K2Sr2NF3 in R-3m
functional: an optimally tuned hybrid (PBE-based, with a spin-orbit correction)
calculated band gap indirectness (E_dir − Eg) from the optimally tuned hybrid: 0.11 eV

CaPb2O2Br2 in C2/m
functional: an optimally tuned hybrid (PBE-based, with a spin-orbit correction)
calculated band gap indirectness (E_dir − Eg) from the optimally tuned hybrid: 0.09 eV